Crystal; Space group; Case; Method; Surface electron affinity [eV]
La2NCl3; Ibam; (011) surface, ending in La over Cl, from the bulk band edges; HSE06; 0.96
Sr2P2S6; P21/c; (100) surface, ending in S over S and Sr, from the bulk band edges; r²SCAN; 2.51
(10-10) 6H-Ba3ZnRu2O9 surface; -; outermost layer half a layer of Ba2Zn2, subsurface O, from the bulk band edges; HSE06; 2.51
(10-11) Cs3(B12H12)Br surface; R-3m; outermost layer half a layer of Cs2Br, subsurface H, from the bulk band edges; HSE06; 0.10
C4H8K2N4NiO10; P21/c; (011) surface, ending in 2 H over H, from the bulk band edges; HSE06; 1.46
(111) double perovskite Ba2YBiO6 surface; Fm-3m; outermost layer half a layer of Bi, subsurface BaO3, from the bulk band edges; r²SCAN; 2.04
(110) MgHg3S4 surface; P-43m; outermost layer Hg2S2, subsurface MgHgS2, from the bulk band edges; r2SCAN+rVV10; 5.49
(0001) GeSb4Se7 surface; P-3m1; outermost layer Se, subsurface Sb, Se and Ge, from the bulk band edges; HSE06; 4.73